First-principles data

crystal, symmetry, theory, result
monoclinic cesium rubidium gold phosphide (Cs3RbAu2P2), "Pm, No. 6", DFT-r2SCAN, cell volume V 274.6 Å³; number of formula units Z 1; volume per atom 34.33 Å³
SiTe, Cmc21, rVV10, cell volume V (Z = 4) 233.8 Å³
Cd2Be2SSe3, P3m1, PET-OMAD-S (machine-learned potential), cell volume V 171.7 Å³; number of atoms in the cell 8; volume per atom 21.46 Å³
hexagonal tantalum ruthenium nitride (Ta2RuN3), "P-62m, No. 189", DFT-PBEsol, cell volume V (Z = 1) 65.23 Å³
TiMo2NiGe8, Pm, PET-OMat-S (machine-learned potential), cell volume V 194.8 Å³; number of atoms in the cell 12; volume per atom 16.23 Å³
rhombohedral magnesium zinc telluride (MgZnTe2), "R3m, No. 160", DFT-PBEsol, cell volume V (hexagonal axes) 366.5 Å³; number of formula units Z 3; volume per atom 30.54 Å³
BaCuAgVS4, C2, DFT-r2SCAN, cell volume V (16 atoms) 364.9 Å³; volume per atom 22.81 Å³
Be2SnZn2Se5, Imm2, DFT-r2SCAN, cell volume V 445.3 Å³; number of formula units Z 2
orthorhombic CoNi4PdPt2Si4, "Amm2, No. 38", DFT-PBEsol, cell volume V 290.6 Å³; number of atoms in the cell 24
monoclinic BaSSeZn, "P2/m, No. 10", DFT-r2SCAN, cell volume V (8 atoms) 268.8 Å³
trigonal intermetallic Li7Pt2Bi3, "P-3m1, No. 164", r²SCAN+D4, cell volume V 208.4 Å³; number of atoms in the cell 12
hexagonal N8Pb3Si3, "P-6, No. 174", DFT-PBEsol, cell volume V (Z = 1) 192.1 Å³
orthorhombic H2O6TiV2, "Pnma, No. 62", r²SCAN+U, cell volume V 416.7 Å³; number of formula units Z 4; volume per atom 9.470 Å³
tetragonal calcium hafnium oxide (Ca3Hf2O7), "I4/mmm, No. 139", DFT-PBEsol, cell volume V 330.4 Å³; number of formula units Z 2
hexagonal magnesium gold antimonide (MgAuSb), "P6_3mc, No. 186", MACE-MPA-0 (machine-learned potential), cell volume V 140.3 Å³; number of atoms in the cell 6
cubic intermetallic TiNi2Al, "Fm-3m, No. 225", SevenNet-0 (machine-learned potential), cell volume V 204.3 Å³; number of atoms in the cell 16